| crystal | symmetry | functional | result |
|---|---|---|---|
| Sn₂AsPS₆ | R3 | r2SCAN+rVV10 | unit cell volume (hexagonal axes, Z = 3) 746.3 Å³; volume per atom 24.88 Å³ |
| Y₂PtN₂ | I4/mmm | MACE-MPA-0 (machine-learned potential) | unit-cell volume 152.9 Å³; number of atoms in the cell 10 |
| Tl₄InBr₃I₂ | C2/m | PET-MAD-S 1.6 (machine-learned potential) | cell volume 796.5 Å³; number of atoms in the cell 20; volume per atom 39.83 Å³ |
| T′-phase Nd₂CuO₄ | - | PBE+D3 | unit-cell volume 191.4 Å³; number of atoms in the cell 14 |